Simulation summary

HfNi9Al2 intermetallic [P4/mmm, tetragonal] / r²SCAN / spectral width of the indefinite-permittivity range 0.00 eV / mean ε2 over 800–2500 nm (interband only, no Drude term) 45
SrCaLa2Pt intermetallic [P4/mmm, tetragonal] / r²SCAN / spectral width of the indefinite-permittivity range 0.00 eV / mean ε2 over 800–2500 nm (interband only, no Drude term) 28
Y3Mg3PtCuAg [P-6, hexagonal] / r²SCAN / spectral width of the indefinite-permittivity range 0.00 eV / mean ε2 over 800–2500 nm (interband only, no Drude term) 39
Ca2Ir4Ge3Sb [P-4m2, tetragonal] / r²SCAN / spectral width of the indefinite-permittivity range 0.00 eV / mean ε2 over 800–2500 nm (interband only, no Drude term) 34
Sc3Ni2Ir intermetallic [P4/mmm, tetragonal] / r²SCAN / spectral width of the indefinite-permittivity range 0.00 eV / mean ε2 over 800–2500 nm (interband only, no Drude term) 29
MgAg4Ga3 [C2/m] / r²SCAN / spectral width of the indefinite-permittivity range 0.00 eV / mean ε2 over 800–2500 nm (interband only, no Drude term) 44
Ca2Pd4Sn3Ge [P-4m2] / r²SCAN / spectral width of the indefinite-permittivity range 0.00 eV / mean ε2 over 800–2500 nm (interband only, no Drude term) 41
MgCu2Zn4 intermetallic [I4/mmm, tetragonal] / r²SCAN / spectral width of the indefinite-permittivity range 0.00 eV / mean ε2 over 800–2500 nm (interband only, no Drude term) 39
BaCaAu2Zn2 [P-3m1] / r²SCAN / spectral width of the indefinite-permittivity range 0.00 eV / mean ε2 over 800–2500 nm (interband only, no Drude term) 28
Zr2NiN (zirconium nickel nitride) [Cmcm, orthorhombic] / r²SCAN / spectral width of the indefinite-permittivity range 0.00 eV / mean ε2 over 800–2500 nm (interband only, no Drude term) 30
Mg3Pt12Ge (magnesium platinum germanide) [P4/mmm, tetragonal] / r²SCAN / spectral width of the indefinite-permittivity range 0.00 eV / mean ε2 over 800–2500 nm (interband only, no Drude term) 38
LaAu4Zn2Al intermetallic [R-3m, rhombohedral] / r²SCAN / spectral width of the indefinite-permittivity range 0.00 eV / mean ε2 over 800–2500 nm (interband only, no Drude term) 44
CaPt2AlSi (calcium platinum aluminum silicide) [I-4m2, tetragonal] / r²SCAN / spectral width of the indefinite-permittivity range 0.00 eV / mean ε2 over 800–2500 nm (interband only, no Drude term) 37
Mg6Rh2Au [P-3m1] / r²SCAN / spectral width of the indefinite-permittivity range 0.00 eV / mean ε2 over 800–2500 nm (interband only, no Drude term) 34
MgHfPt2 intermetallic [P4/mmm, tetragonal] / r²SCAN / spectral width of the indefinite-permittivity range 0.00 eV / mean ε2 over 800–2500 nm (interband only, no Drude term) 22
SrIn4Sn4 intermetallic [P42/nmc, tetragonal] / r²SCAN / spectral width of the indefinite-permittivity range 0.00 eV / mean ε2 over 800–2500 nm (interband only, no Drude term) 88
Ta2V3Sn intermetallic [P63/mmc, hexagonal] / r²SCAN / spectral width of the indefinite-permittivity range 0.00 eV / mean ε2 over 800–2500 nm (interband only, no Drude term) 43
V4SnC2Sb [P-6m2, hexagonal] / r²SCAN / spectral width of the indefinite-permittivity range 0.00 eV / mean ε2 over 800–2500 nm (interband only, no Drude term) 47
ErOs2Si2 (erbium osmium silicide) [I4/mmm, tetragonal] / r²SCAN / spectral width of the indefinite-permittivity range 0.00 eV / mean ε2 over 800–2500 nm (interband only, no Drude term) 26
Li4Tl3Sn [I4/mmm] / r²SCAN / spectral width of the indefinite-permittivity range 0.00 eV / mean ε2 over 800–2500 nm (interband only, no Drude term) 76
BaNiIn4 intermetallic [Pmma, orthorhombic] / r²SCAN / spectral width of the indefinite-permittivity range 0.00 eV / mean ε2 over 800–2500 nm (interband only, no Drude term) 38
Ca2Pd4AgSn3 [P-4m2] / r²SCAN / spectral width of the indefinite-permittivity range 0.00 eV / mean ε2 over 800–2500 nm (interband only, no Drude term) 35
Ni8BAs2 [C2/m, monoclinic] / r²SCAN / spectral width of the indefinite-permittivity range 0.00 eV / mean ε2 over 800–2500 nm (interband only, no Drude term) 40
Sc5NbN6 (scandium niobium nitride) [C2/m, monoclinic] / r²SCAN / spectral width of the indefinite-permittivity range 0.00 eV / mean ε2 over 800–2500 nm (interband only, no Drude term) 3.3